DFT results

Calculations on N on Te's site in Cu2InAlTe4 (space group I-42m) (in the growth that favours it most) with r2SCAN+rVV10 with HSE06 band edges yield a formation energy with Fermi level at valence band top (charge 0) of 3.87 eV and a formation energy with Fermi level at valence band top (charge -1) of 3.92 eV.
Calculations on the point defect O_i in Li7TaO6 (space group R3) (at the defect's most favorable μ limit) with r2SCAN with HSE06 band edges yield a formation energy with Fermi level at valence band top (charge 0) of 2.08 eV, a formation energy with Fermi level at valence band top (charge -1) of 5.24 eV and a formation energy with Fermi level at valence band top (charge -2) of 8.59 eV.